Simulation summary

1. ScAs₂O₄Cl (space group Amm2, no. 38): r2SCAN conventional cell volume 227.4 Å³, number of formula units Z 2
2. antiperovskite Sc₃InB: PET-OMAD-S (machine-learned potential) conventional cell volume 99.62 Å³, number of formula units Z 1, volume per atom 19.92 Å³